Computed values

formula; space group; functional; volume of the unit cell [Å³]; number of formula units Z
tetragonal Co2CN3; P-4m2; r²SCAN; 67.38; 1